Calculated properties

SrSc(BO3)2 in R-3; r2SCAN meta-GGA; average on-site IFC (Sr) 72 N/m; average on-site IFC (Sc) 137 N/m; average on-site IFC (B) 533 N/m; average on-site IFC (O) 274 N/m
Pd₄Se in #114; r2SCAN meta-GGA; average on-site IFC (Pd) 100 N/m; average on-site IFC (Se) 155 N/m
CuAu-ordered Ga2AsP in P-4m2; r2SCAN meta-GGA; average on-site IFC (Ga) 162 N/m; average on-site IFC (As) 194 N/m; average on-site IFC (P) 191 N/m
SrPdAs in #194; r2SCAN meta-GGA; average on-site IFC (Sr) 58 N/m; average on-site IFC (Pd) 96 N/m; average on-site IFC (As) 111 N/m
RbSmO₂ in #166; r2SCAN meta-GGA; average on-site IFC (Rb) 48 N/m; average on-site IFC (Sm) 211 N/m; average on-site IFC (O) 114 N/m
scheelite-type hafnium orthosilicate; r2SCAN meta-GGA; average on-site IFC (Hf) 370 N/m; average on-site IFC (Si) 634 N/m; average on-site IFC (O) 316 N/m
Ba₂LuFeO₆ in #225; r2SCAN+U; average on-site IFC (Ba) 116 N/m; average on-site IFC (Lu) 237 N/m; average on-site IFC (Fe) 400 N/m; average on-site IFC (O) 149 N/m
AlVO₃ in #11; r2SCAN+U; average on-site IFC (Al) 400 N/m; average on-site IFC (V) 321 N/m; average on-site IFC (O) 268 N/m
Fe2Co3 in I4/mmm; r2SCAN meta-GGA; average on-site IFC (Fe) 195 N/m; average on-site IFC (Co) 186 N/m
RbGeIO6 in P312; r2SCAN meta-GGA; average on-site IFC (Rb) 37 N/m; average on-site IFC (Ge) 432 N/m; average on-site IFC (I) 892 N/m; average on-site IFC (O) 255 N/m
Ca₃Cr₂Si₃O₁₂ in #230; r2SCAN+U; average on-site IFC (Ca) 156 N/m; average on-site IFC (Cr) 370 N/m; average on-site IFC (Si) 682 N/m; average on-site IFC (O) 289 N/m
Ba2In2O5 in Pmm2; r2SCAN meta-GGA; average on-site IFC (Ba) 111 N/m; average on-site IFC (In) 264 N/m; average on-site IFC (O) 134 N/m
AgCrZrS₄ in #10; r2SCAN meta-GGA; average on-site IFC (Ag) 34 N/m; average on-site IFC (Cr) 152 N/m; average on-site IFC (Zr) 157 N/m; average on-site IFC (S) 126 N/m
scheelite LuLF; r2SCAN meta-GGA; average on-site IFC (Li) 73 N/m; average on-site IFC (Lu) 287 N/m; average on-site IFC (F) 115 N/m
alpha-BaZn₂As₂ in #62; r2SCAN meta-GGA; average on-site IFC (Ba) 62 N/m; average on-site IFC (Zn) 79 N/m; average on-site IFC (As) 115 N/m
orthorhombic perovskite calcium manganate; r2SCAN+U; average on-site IFC (Ca) 136 N/m; average on-site IFC (Mn) 393 N/m; average on-site IFC (O) 200 N/m